DFT results

compound  symmetry  functional  mean linear thermal expansivity at room temperature calculated with the PBEsol functional [ppm/°C]  DFT-PBEsol average linear TEC in the range 300–1000 K [ppm/°C]  PBEsol Grüneisen parameter γ at room temperature  PBEsol thermal pressure coefficient at room temperature [MPa/K]
LaTiSbO$_{6}$  P6$_{3}$22  PBEsol, quasi-harmonic to first order  4.7  6.0  0.83  1.95